Calculated properties

r2SCAN+rVV10 run on zinc-blende mercury selenide in F-43m finished: ρ = 8.00 g cm⁻³, energy relative to the most stable decomposition products = 24 meV per atom, cohesive energy per atom = 1.95 eV atom⁻¹, N(EF) = 0.01 per eV per atom; vs observed: density 8.25 g/cm³ (sphalerite), cohesive energy 1.82 eV per atom (298 K)
r2SCAN run on half-Heusler BiPdZr finished: ρ = 9.80 g cm⁻³, energy relative to the most stable decomposition products = 123 meV per atom, cohesive energy per atom = 4.50 eV atom⁻¹, N(EF) = 0.71 per eV per atom
r2SCAN+U+rVV10 run on V2Zn2CuO8 in P-1 finished: ρ = 4.55 g cm⁻³
r2SCAN run on Cs2ZrTe3 in P21/c finished: ρ = 4.78 g cm⁻³, energy relative to the most stable decomposition products = 12 meV per atom, cohesive energy per atom = 3.58 eV atom⁻¹